First-principles data

- Fe2B7 (C2/m), u: 7.8, double counting: fixed, kelvin: 600: PBEsol+DMFT at 600 K with U = 7.8 eV and a fixed double counting DMFT magnetic-ion character of the band-edge states (lesser of the two edge values, 0 if there is no gap or a broad band defines it) 0.0 %